Simulation summary

When orthorhombic Mg-Ga compound MgGa5 (Cmmm, no. 65) is calculated with r2SCAN meta-GGA, the Fermi-level density of states is 0.36 per eV per atom.

We ran r2SCAN meta-GGA on tetragonal strontium calcium oxide Sr4CaO5 (I4/m, no. 87) and found that its elastic modulus c16 is 5.1 GPa.

When BClBrI (P21/m) (-0.5% biaxial strain in the (010) plane) is calculated with rev-vdW-DF2, the volume per atom is 31.6 Å³/atom.

We ran r2SCAN meta-GGA on monoclinic BaGe7N10 (Pc, no. 7) and found that its energy offset between the first and second valence bands is 0.00 eV.

We ran DFT (PBEsol) on neutral Sb_{Au} in tetragonal lanthanum gold antimonide La2AuSb4 (P-4m2, no. 115) (28-site supercell, all Δμ = 0 relative to the elemental phases) (remark: doubtful) and found that its formation energy E_f is 1.19 eV.

When Zr4Al2CN (P-3m1) is calculated with r2SCAN meta-GGA, the absorption cross section per unit volume of a small sphere in water from 400 to 700 nm is 15 μm²/μm³ and the absorption cross section per unit volume of a small sphere in water from 700 to 1350 nm is 5.9 μm²/μm³.

We ran HSE06 hybrid DFT on a Ho antisite on the Na site in Rb₂NaHoF₆ (I4/m) (remark: further charges may be stable; 4f levels left out) and found that its ε(+/2+) − Ev is 7.63 eV, its Ec − ε(+/2+) is 1.26 eV, its ε(0/+) − Ev is 7.96 eV and its Ec − ε(0/+) is 0.93 eV.

When hexagonal Ba-Sr-Ca compound Ba6SrCa2 (P-6m2, no. 187) is calculated with r2SCAN meta-GGA, the volume per atom is 60.6 Å³/atom.

When orthorhombic MgTe2O5 (Pbcn, no. 60) is calculated with DFT (PBEsol), the theoretical direct band gap is 2.31 eV.

When tetragonal Cu4SrAsP2 (P4/mmm, no. 123) is calculated with r2SCAN meta-GGA, the EFG Vzz (Sr) is -0.26 ×10²¹ V/m², the electric field gradient asymmetry η at the strontium nucleus is 0.00, the magnitude of the Sr quadrupole coupling constant is 1.95 MHz, the highest ν_NQR(Sr) is 0.325 MHz, the EFG Vzz (Cu) is -0.43 ×10²¹ V/m² and the electric field gradient asymmetry η at the copper nucleus is 0.34.

We ran r2SCAN meta-GGA on Ba2CdZnAs2F2 (P-4m2) and found that its As 4s orbital occupancy per atom is 1.8, its VBM-referenced center of mass of the occupied As 4s partial DOS is -10.33 eV, its As 4p orbital occupancy per atom is 4.7, its VBM-referenced center of mass of the occupied As 4p partial DOS is -2.05 eV, its F 2p orbital occupancy per atom is 5.7 and its VBM-referenced center of mass of the occupied F 2p partial DOS is -5.60 eV.

When a sheet of Sc2Se3 (R-3m) (3 layers) is calculated with HSE06+D3, the cleavage energy Ecl is 0.23 J/m2.

We ran HSE06 hybrid DFT on the tetragonal indium aluminum phosphide InAl4P5(100) surface (I-4, no. 82) (thickness t = 4.4 Å) and found that its theoretical band gap is 1.51 eV.

When AlGa3S6 (P1) is calculated with DFT (PBEsol), the orientationally averaged electronic relative permittivity εr,∞ is 5.982 and the zero-frequency electronic refractive index (directional average) is 2.446.

When trigonal barium hafnium titanium oxide Ba3HfTi2O9 (P-3m1, no. 164) is calculated with r2SCAN meta-GGA, the theoretical band gap is 2.59 eV.

We ran r2SCAN meta-GGA on cubic Ta4InSe4S4 (F-43m, no. 216) and found that its crystallographic density Dx is 7.42 g/cc.